Simulation summary

Calculations on CsCuO (Cmcm) with rev-vdW-DF2 yield a theoretical density of 4.53 g/cm3 and an energy relative to the most stable decomposition products of -46 meV/atom.
Calculations on SbS2 (C2/m, No. 12) with r²SCAN+rVV10 yield a theoretical density of 4.34 g/cm3 and a crystal binding energy relative to isolated atoms of 3.21 eV atom⁻¹.
With r²SCAN+U, we obtain for CsCoF4 (Pmma) a theoretical density of 4.56 g/cm3.
Calculations on the potassium iron vanadium bromide K2FeVBr6 (P2_1/c, No. 14) with r²SCAN+U yield a theoretical density of 3.90 g/cm3 and an energy relative to the most stable decomposition products of 41 meV/atom.
With PBEsol, we obtain for 211 MAX phase Lu2SnC a theoretical density of 10.00 g/cm3 and a N(E_F) of 0.43 per eV per atom.
With r²SCAN+D4, we obtain for Ga(NO2)(NO3)4 (C2, No. 5) a theoretical density of 2.43 g/cm3 and an energy relative to the most stable decomposition products of -8 meV/atom.
Calculations on the manganese vanadium sulfide MnVS2 (R-3m, No. 166) with r2SCAN yield a theoretical density of 4.23 g/cm3, an energy relative to the most stable decomposition products of 72 meV/atom and a crystal binding energy relative to isolated atoms of 4.60 eV atom⁻¹.
With r²SCAN+rVV10, we obtain for InAlF4 (P4/mmm) a theoretical density of 4.39 g/cm3, an energy relative to the most stable decomposition products of 48 meV/atom and a crystal binding energy relative to isolated atoms of 4.84 eV atom⁻¹.
Calculations on Nd2Mg3Te5 (P3m1) with r²SCAN+rVV10 yield a theoretical density of 5.04 g/cm3 and a N(E_F) of 0.228 per eV per atom.
Calculations on La4O4Se3 (C2/m, No. 12) with r²SCAN+D4 yield a theoretical density of 6.20 g/cm3. In experiments on La4O4Se3 (Amm2), the density is 6.1 g/cm³ (single crystal, X-ray diffraction).
With r2SCAN, we obtain for the lithium chromium titanium oxide Li2CrTiO4 (Imma, No. 74) a theoretical density of 4.17 g/cm3, a crystal binding energy relative to isolated atoms of 5.45 eV atom⁻¹ and a N(E_F) of 0.184 per eV per atom.
Calculations on Zr3CCl4 (P3m1, No. 156) with vdW-DF3-opt2 yield a theoretical density of 4.61 g/cm3, an energy relative to the most stable decomposition products of 1 meV/atom and a N(E_F) of 0.21 per eV per atom.
With r2SCAN, we obtain for Hf8Pd7BeSn8 intermetallic (F-43m, No. 216) a theoretical density of 10.39 g/cm3, an energy relative to the most stable decomposition products of 81 meV/atom, a crystal binding energy relative to isolated atoms of 5.20 eV atom⁻¹ and a N(E_F) of 0.42 per eV per atom.
With r²SCAN+rVV10, we obtain for KH2PO4 (I4cm, No. 108) a theoretical density of 2.26 g/cm3, an energy relative to the most stable decomposition products of 42 meV/atom and a crystal binding energy relative to isolated atoms of 4.52 eV atom⁻¹. When KH2PO4 (tetragonal, I-42d) is measured, the density is 2.338 g/cm³ (single crystal).
With r2SCAN, we obtain for BeV2SiO8 (C2) a theoretical density of 2.17 g/cm3, an energy relative to the most stable decomposition products of 31 meV/atom and a crystal binding energy relative to isolated atoms of 6.05 eV atom⁻¹.
Calculations on K3FeTe2O9 (P-1, No. 2) with r2SCAN yield a theoretical density of 4.35 g/cm3, an energy relative to the most stable decomposition products of 3 meV/atom and a crystal binding energy relative to isolated atoms of 4.00 eV atom⁻¹.
Calculations on the vanadium nickel beryllium carbide V2NiBeC2 (P-4m2, No. 115) with r²SCAN+rVV10 yield a theoretical density of 6.44 g/cm3, an energy relative to the most stable decomposition products of 250 meV/atom, a crystal binding energy relative to isolated atoms of 6.00 eV atom⁻¹ and a N(E_F) of 0.24 per eV per atom.
With r2SCAN, we obtain for La3Cu4Zn4 intermetallic (Immm, No. 71) a theoretical density of 7.21 g/cm3, a crystal binding energy relative to isolated atoms of 3.27 eV atom⁻¹ and a N(E_F) of 0.644 per eV per atom.
With PBE, we obtain for the barium samarium molybdenum oxide Ba2SmMoO6 (Fm-3m, No. 225) a theoretical density of 6.56 g/cm3, an energy relative to the most stable decomposition products of -1 meV/atom and a N(E_F) of 0.33 per eV per atom.
Calculations on Ba2AsI (R-3m, No. 166) with r²SCAN+rVV10 yield a theoretical density of 4.80 g/cm3 and a crystal binding energy relative to isolated atoms of 4.00 eV atom⁻¹.
With r2SCAN, we obtain for Sr2FeAsO6 (Fm-3m, No. 225) a theoretical density of 5.86 g/cm3, an energy relative to the most stable decomposition products of 75 meV/atom and a crystal binding energy relative to isolated atoms of 5.13 eV atom⁻¹.
Calculations on the iron fluoride Fe5F14 (C2, No. 5) with r²SCAN+U yield a theoretical density of 3.29 g/cm3 and an energy relative to the most stable decomposition products of 42 meV/atom.
With r²SCAN+rVV10, we obtain for HfZr2Se4S2 (P-3m1, No. 164) a theoretical density of 5.57 g/cm3 and an energy relative to the most stable decomposition products of 12 meV/atom.
Calculations on Bi2GeTe4 (R-3m, No. 166) with r²SCAN+rVV10 yield a theoretical density of 7.31 g/cm3, an energy relative to the most stable decomposition products of 22 meV/atom and a crystal binding energy relative to isolated atoms of 2.93 eV atom⁻¹. As measured, it has a density of 7.512 g/cm³ (trigonal, calculated from X-ray cell).
Calculations on Ca2Pd5Zn12 intermetallic (Cm, No. 8) with r2SCAN yield a theoretical density of 7.64 g/cm3, an energy relative to the most stable decomposition products of 31 meV/atom, a crystal binding energy relative to isolated atoms of 2.68 eV atom⁻¹ and a N(E_F) of 0.36 per eV per atom.
With r2SCAN, we obtain for the lithium sulfide Li2S (P4/nmm, No. 129) a theoretical density of 1.74 g/cm3, an energy relative to the most stable decomposition products of 88 meV/atom and a crystal binding energy relative to isolated atoms of 3.46 eV atom⁻¹. Experimentally, Li2S (Fm-3m) has a density of 1.66 g/cm³ (given as specific gravity) and a cohesive energy of 3.59 eV per atom (heats of formation).
Calculations on the strontium lutetium silver telluride SrLuAgTe3 (Cmcm, No. 63) with PBEsol yield a theoretical density of 7.22 g/cm3.
With r2SCAN, we obtain for the tungsten molybdenum boride WMo3B2 (Fmm2, No. 42) a theoretical density of 11.22 g/cm3, an energy relative to the most stable decomposition products of 35 meV/atom, a crystal binding energy relative to isolated atoms of 6.52 eV atom⁻¹ and a N(E_F) of 0.64 per eV per atom.
Calculations on the magnesium titanium molybdenum oxide MgTiMo2O6 (Imm2, No. 44) with r2SCAN yield a theoretical density of 5.30 g/cm3, an energy relative to the most stable decomposition products of 280 meV/atom and a crystal binding energy relative to isolated atoms of 5.76 eV atom⁻¹.
With r2SCAN, we obtain for cubic perovskite RbPbF3 (Pm-3m) a theoretical density of 5.26 g/cm3, an energy relative to the most stable decomposition products of 68 meV/atom and a crystal binding energy relative to isolated atoms of 3.88 eV atom⁻¹.
Calculations on K2LiBAs2 (Pmmn) with r²SCAN+rVV10 yield a theoretical density of 3.02 g/cm3, a crystal binding energy relative to isolated atoms of 3.01 eV atom⁻¹ and a N(E_F) of 0.343 per eV per atom.
With PBE, we obtain for Os7Ir2Cu intermetallic (P-6m2, No. 187) a theoretical density of 20.85 g/cm3, an energy relative to the most stable decomposition products of 17 meV/atom, a crystal binding energy relative to isolated atoms of 7.70 eV atom⁻¹ and a N(E_F) of 0.64 per eV per atom.